Calculated properties

We ran r2SCAN on Cu$_2$InAlO$_4$ (space group P$\bar{3}$m1, trigonal) and found that its modulus of rigidity (G) is 52 GPa and its Young's modulus is 141 GPa.
We ran r2SCAN on Mg2AuGa8 (space group P4/mmm) and found that its real part of the dielectric function at 633 nm is -35 and its ε″(633 nm) is 29.